First-principles data

compound	space group	system	theory	frequency at 50% cumulative lattice thermal conductivity for 100 nm grains [1/cm]	frequency at 90% cumulative lattice thermal conductivity for 100 nm grains [1/cm]
MgNiSiO$_4$ olivine	-	calculated at 300 K	r2SCAN+U	119	258
CaSc2O4	Fd-3m	at 600 K	DFT (r2SCAN)	103	290
trigonal Se	P3121	at 600 K	r2SCAN+rVV10	43	121
alpha-MgCl2	R-3m	at 600 K	r2SCAN+rVV10	93	183
CaLa$_2$Te$_4$	P2/m	calculated at 600 K	r2SCAN+rVV10	42	101
MgHg$_2$Te$_3$	Cmc2$_1$	calculated at 300 K	r2SCAN+rVV10	25	74
LiAg$_3$O$_2$	Ibam	calculated at 300 K	DFT (r2SCAN)	62	244
Na$_3$AuS$_2$	R$\bar{3}$c	calculated at 300 K	DFT (r2SCAN)	42	140
ZnAlAsS	R3m	calculated at 600 K	DFT (r2SCAN)	73	133
SrSiTeO$_6$	P312	calculated at 300 K	DFT (r2SCAN)	98	261
infinite-layer SrFeO$_2$	P4/mmm	calculated at 600 K	r2SCAN+U	124	391
Li4WO5	P-1	at 300 K	DFT (r2SCAN)	67	410
Mg$_{30}$NiVO$_{32}$	P4/mmm	calculated at 300 K	r2SCAN+U	177	392
Cd3BeTe4	I-42m	at 300 K	r2SCAN+rVV10	36	90
Hf$_3$N$_4$	C2/m	calculated at 600 K	DFT (r2SCAN)	106	365
AlTaO$_4$	I4$_1$md	calculated at 300 K	DFT (r2SCAN)	98	289